Computed values

Calculations on S7SeZn8 (space group P3m1) with DFT-LDA yield a unit-cell volume of 301.4 Å³ and a number of atoms in the cell of 16. With r²SCAN+U, we obtain for C2CaMnO6 (space group P21/c) a unit-cell volume of 229.8 Å³ and a number of atoms in the cell of 20. Calculations on Co3PbSi2Ti3 (space group P-62m) with MACE-MPA-0 (machine-learned potential) yield a unit-cell volume of 133.3 Å³ and a number of formula units Z of 1. Calculations on MgCdZn2Te4 (space group Pm) with GGA-PBEsol yield a unit-cell volume of 244.8 Å³ and a number of formula units Z of 1.